First-principles data

We ran r²SCAN+rVV10 on Y2ScZrSb4 in P2/m and found that its unit cell volume is 216.2 Å³ and its number of formula units Z is 1.

When PaTaO5 in Pbcm is calculated with r2SCAN, the unit cell volume is 401.0 Å³ and the number of atoms in the cell is 28.

When TaW in Cmme is calculated with LDA, the unit cell volume is 129.2 Å³, the number of formula units Z is 4 and the volume per atom is 16.15 Å³.

We ran r2SCAN on NpTiS3 in Pnma and found that its unit cell volume (Z = 4) is 386.2 Å³ and its volume per atom is 19.31 Å³.

When LaYMo2O8 in I-4m2 is calculated with PBEsol, the unit cell volume is 359.4 Å³ and the number of atoms in the cell is 24.

When KCuMnCl5 in C2/c is calculated with r²SCAN+U+rVV10, the unit cell volume (Z = 4) is 785.9 Å³ and the volume per atom is 24.56 Å³.

When Ca2TiSnO6 in P21/c is calculated with r2SCAN, the unit cell volume (20 atoms) is 235.2 Å³.

We ran PBE+U on CrFe3O6 in R3 and found that its unit cell volume (hexagonal axes, Z = 3) is 311.7 Å³.

We ran CHGNet 0.3.0 (machine-learned potential) on Pd2NiB3 in Cmcm and found that its unit cell volume is 238.4 Å³ and its number of atoms in the cell is 24.

When AgScSiSe4 in I-4 is calculated with HSE06, the unit cell volume is 369.1 Å³ and the number of atoms in the cell is 14.

We ran PBE+D3(BJ) on Hf3S4Se2 in C2/m and found that its unit cell volume (18 atoms) is 405.9 Å³.

We ran r2SCAN on Pb2CuInO3S in P4/nmm and found that its unit cell volume is 261.7 Å³ and its number of atoms in the cell is 16.